- Pnnm RuP2(010) on R-3c AlF3(01-12), fit 2: r²SCAN+rVV10 with HSE06 band edges valence-band edge of the film above that of the substrate 5.96 eV, conduction-band edge of the film above that of the substrate -3.74 eV